Within r2SCAN, Zn2AgPt3 (P4/mmm, No. 123) is found to have a Pt–Zn nearest-neighbor distance of 2.62 Å and a smallest silver–silver separation d_min of 2.85 Å.